Simulation summary

With r2SCAN with spin-orbit coupling, we obtain for K2Sn2BiAs (space group Pmc21) a spin splitting at the top of the valence band with the r2SCAN meta-GGA of 150 meV, a proportion of spin along one axis at the top of the valence band (r2SCAN meta-GGA) of 100 %, an overall uniaxial spin fraction at the valence band maximum in r²SCAN of 76 % and a spin splitting at the bottom of the conduction band with the r2SCAN meta-GGA of 85 meV.
With r2SCAN with spin-orbit coupling, we obtain for mercurous sulfate (space group Pmma) a spin splitting at the top of the valence band with the r2SCAN meta-GGA of 0.000 meV, a Rashba parameter at the VBM (r2SCAN) of 0.00 eV Å, a spin splitting at the bottom of the conduction band with the r2SCAN meta-GGA of 0.000 meV, a r²SCAN conduction-band-edge Rashba constant of 0.00 eV Å and a valley splitting at the valence band maximum (r2SCAN) of 0.000 meV.
Calculations on CsBaTa2S6 (space group C2) with r2SCAN with spin-orbit coupling yield a spin splitting at the top of the valence band with the r2SCAN meta-GGA of 5 meV, a spin splitting at the bottom of the conduction band with the r2SCAN meta-GGA of 3 meV, a r²SCAN conduction-band-edge Rashba constant of 0.16 eV Å, a uniaxial spin fraction at the CB edge (r2SCAN) of 59 % and an overall proportion of CBM spin polarization along one axis from r2SCAN of 59 %.
With r2SCAN with spin-orbit coupling, we obtain for Ag2GeTe3 (space group Cmc2_1) a spin splitting at the top of the valence band with the r2SCAN meta-GGA of 182 meV, a Rashba parameter at the VBM (r2SCAN) of 2.79 eV Å, a proportion of spin along one axis at the top of the valence band (r2SCAN meta-GGA) of 99 %, an overall uniaxial spin fraction at the valence band maximum in r²SCAN of 90 % and a spin splitting at the bottom of the conduction band with the r2SCAN meta-GGA of 59 meV.
With r2SCAN with spin-orbit coupling, we obtain for MgAl2Te2S2 (space group R-3m) a spin splitting at the top of the valence band with the r2SCAN meta-GGA of 0.000 meV, a Rashba parameter at the VBM (r2SCAN) of 0.00 eV Å, a spin splitting at the bottom of the conduction band with the r2SCAN meta-GGA of 0.000 meV, a r²SCAN conduction-band-edge Rashba constant of 0.00 eV Å and a valley splitting at the valence band maximum (r2SCAN) of 0.000 meV.
With r2SCAN with spin-orbit coupling, we obtain for Bi2GeTe4 (space group R3m) a spin splitting at the top of the valence band with the r2SCAN meta-GGA of 4 meV, a Rashba parameter at the VBM (r2SCAN) of 0.41 eV Å, a proportion of spin along one axis at the top of the valence band (r2SCAN meta-GGA) of 50 %, an overall uniaxial spin fraction at the valence band maximum in r²SCAN of 50 % and a spin splitting at the bottom of the conduction band with the r2SCAN meta-GGA of 7 meV.
Calculations on BaPbZr2O6 (space group R3) with r2SCAN with spin-orbit coupling yield a spin splitting at the top of the valence band with the r2SCAN meta-GGA of 4 meV, a spin-orbit split-off energy Δ_SO of the conduction band in r2SCAN of 0.074 eV, a spin splitting at the bottom of the conduction band with the r2SCAN meta-GGA of 7 meV, a r²SCAN conduction-band-edge Rashba constant of 0.17 eV Å and a uniaxial spin fraction at the CB edge (r2SCAN) of 50 %.
Calculations on LaPTe (space group P21/m) with r2SCAN with spin-orbit coupling yield a spin splitting at the top of the valence band with the r2SCAN meta-GGA of 0.000 meV, a Rashba parameter at the VBM (r2SCAN) of 0.00 eV Å, a spin splitting at the bottom of the conduction band with the r2SCAN meta-GGA of 0.000 meV, a r²SCAN conduction-band-edge Rashba constant of 0.00 eV Å and a valley splitting at the valence band maximum (r2SCAN) of 0.000 meV.
With r2SCAN with spin-orbit coupling, we obtain for TlAsSe2 (space group P21) a spin splitting at the top of the valence band with the r2SCAN meta-GGA of 39 meV, a Rashba parameter at the VBM (r2SCAN) of 0.93 eV Å, a proportion of spin along one axis at the top of the valence band (r2SCAN meta-GGA) of 100 %, an overall uniaxial spin fraction at the valence band maximum in r²SCAN of 100 % and a spin splitting at the bottom of the conduction band with the r2SCAN meta-GGA of 55 meV.
Calculations on MgBeTe2 (space group Pna2_1) with r2SCAN with spin-orbit coupling yield a spin splitting at the top of the valence band with the r2SCAN meta-GGA of 0.000 meV, a Rashba parameter at the VBM (r2SCAN) of 0.07 eV Å, a proportion of spin along one axis at the top of the valence band (r2SCAN meta-GGA) of 75 %, an overall uniaxial spin fraction at the valence band maximum in r²SCAN of 64 % and a spin splitting at the bottom of the conduction band with the r2SCAN meta-GGA of 1 meV.
Calculations on Cs3Ca2MgBi3 (space group Cmme) with r2SCAN with spin-orbit coupling yield a spin splitting at the top of the valence band with the r2SCAN meta-GGA of 0.000 meV, a Rashba parameter at the VBM (r2SCAN) of 0.00 eV Å, a spin splitting at the bottom of the conduction band with the r2SCAN meta-GGA of 0.000 meV, a r²SCAN conduction-band-edge Rashba constant of 0.00 eV Å and a valley splitting at the valence band maximum (r2SCAN) of 0.000 meV.
With r2SCAN with spin-orbit coupling, we obtain for Bi3Te2Cl5 (space group P3) a spin splitting at the top of the valence band with the r2SCAN meta-GGA of 70 meV, a spin splitting at the bottom of the conduction band with the r2SCAN meta-GGA of 9 meV, a r²SCAN conduction-band-edge Rashba constant of 0.31 eV Å, a uniaxial spin fraction at the CB edge (r2SCAN) of 50 % and an overall proportion of CBM spin polarization along one axis from r2SCAN of 50 %.